Calculated properties

La8RhIn2 intermetallic in C2/m, no. 12; DFT (r2SCAN); shortest La–Rh bond length: 2.73 Å; shortest La–La distance: 3.12 Å; shortest La–In bond length: 3.41 Å
Mo5Pt3 intermetallic in Cmmm, no. 65; DFT (r2SCAN); shortest Pt–Pt distance: 2.74 Å; shortest Mo–Mo distance: 2.76 Å; shortest Mo–Pt bond length: 2.78 Å
Sc(BH4)3 in Fm-3c, no. 226; DFT (r2SCAN); shortest B–H bond length: 1.22 Å; shortest Sc–H bond length: 2.18 Å
Sr2TaO4 in I4/mmm; DFT (r2SCAN); shortest Ta–O bond length: 2.00 Å; shortest Sr–O bond length: 2.42 Å
CoZrSbO6 in P42nm, no. 102; r2SCAN+U; shortest Sb–O bond length: 1.98 Å; shortest Co–O bond length: 1.99 Å; shortest Zr–O bond length: 2.06 Å
BaLaAu4 in P6/mmm; DFT (r2SCAN); shortest Au–Au distance: 2.77 Å; shortest La–Au bond length: 3.26 Å; shortest Ba–Au bond length: 3.59 Å
WCrIr6 in P4/mmm; DFT (r2SCAN); shortest Ir–Ir distance: 2.71 Å; shortest Cr–Ir bond length: 2.72 Å; shortest W–Ir bond length: 2.72 Å
Sr4Mg3Rh2 in C2/m; DFT (r2SCAN); shortest Mg–Rh bond length: 2.68 Å; shortest Sr–Rh bond length: 3.06 Å
V6CoGa intermetallic in Pm-3, no. 200; DFT (r2SCAN); shortest V–V distance: 2.27 Å; shortest V–Co bond length: 2.60 Å; shortest V–Ga bond length: 2.63 Å
Cs2LiMnO4 in Cmc21; r2SCAN+U; shortest Mn–O bond length: 1.69 Å; shortest Li–O bond length: 1.93 Å; shortest Cs–O bond length: 3.06 Å
spinel Y2CdSe4 in Fd-3m; r2SCAN+rVV10; shortest Cd–Se bond length: 2.65 Å; shortest Y–Se bond length: 2.85 Å
Mg2ScNbN4 (magnesium scandium niobium nitride) in P2/m, no. 10; DFT (r2SCAN); shortest Nb–N bond length: 2.09 Å; shortest Mg–N bond length: 2.20 Å; shortest Sc–N bond length: 2.20 Å
Li2PbNpSe4 (lithium lead neptunium selenide) in P2/m, no. 10; DFT (r2SCAN); shortest Np–Se bond length: 2.79 Å; shortest Li–Se bond length: 2.80 Å; shortest Pb–Se bond length: 3.02 Å
BaSrH2F6 in C2/c, no. 15; DFT (r2SCAN); shortest H–F bond length: 1.05 Å; shortest Sr–F bond length: 2.48 Å; shortest Ba–F bond length: 2.60 Å
Ca5RhPd4 intermetallic in P4/mmm, no. 123; DFT (r2SCAN); shortest Ca–Rh bond length: 2.97 Å; shortest Ca–Pd bond length: 3.01 Å
Ti2Pd6Pt intermetallic in C2/m, no. 12; DFT (r2SCAN); shortest Pd–Pd distance: 2.73 Å; shortest Ti–Pd bond length: 2.73 Å; shortest Pd–Pt bond length: 2.74 Å; shortest Ti–Pt bond length: 2.74 Å
Ba2SrInO (barium strontium indium oxide) in P4/mmm, no. 123; r2SCAN+rVV10; shortest Sr–O bond length: 2.54 Å; shortest Ba–O bond length: 2.77 Å; shortest Ba–In bond length: 3.76 Å
WFePd4 in P4/mmm; DFT (r2SCAN); shortest Fe–Pd bond length: 2.63 Å; shortest W–Pd bond length: 2.74 Å
CsRbHgF6 (cesium rubidium mercury fluoride) in P3m1, no. 156; DFT (r2SCAN); shortest Hg–F bond length: 2.08 Å; shortest Cs–F bond length: 3.01 Å; shortest Rb–F bond length: 3.04 Å
C14H18O3 in P21; r2SCAN+rVV10; shortest C–H bond length: 1.08 Å; shortest C–O bond length: 1.22 Å; shortest C–C distance: 1.38 Å
VMoCr14 intermetallic in Cmmm, no. 65; DFT (r2SCAN); shortest Cr–Cr distance: 2.55 Å; shortest Mo–Cr bond length: 2.58 Å; shortest V–Cr bond length: 2.58 Å
La3IrIn3Sn2 intermetallic in P-62m, no. 189; DFT (r2SCAN); shortest Ir–In bond length: 2.91 Å; shortest La–Ir bond length: 3.02 Å; shortest In–Sn bond length: 3.08 Å
Sc2Mn2Ni15 intermetallic in R-3m, no. 166; DFT (r2SCAN); shortest Ni–Ni distance: 2.34 Å; shortest Mn–Ni bond length: 2.47 Å; shortest Sc–Ni bond length: 2.85 Å
Sc5Pd6Al intermetallic in Immm, no. 71; DFT (r2SCAN); shortest Pd–Al bond length: 2.75 Å; shortest Sc–Pd bond length: 2.77 Å